Simulation summary

| formula | symmetry | method | result |
|---|---|---|---|
| triclinic C10H8N14Zn | P-1, triclinic | r2SCAN+rVV10 | ∂E_g/∂p 20.3 meV/GPa; calculated slope of E_g versus the natural logarithm of volume -0.31 eV; B 15.4 GPa |
| trigonal YCrSeO6 | P-31c, trigonal | r2SCAN+U | ∂E_g/∂p 12.8 meV/GPa; calculated slope of E_g versus the natural logarithm of volume -2.13 eV; calculated logarithmic volume derivative of the minimum direct bandgap -2.21 eV; volume scaling exponent of the magnetic moment 0.12; B 167 GPa |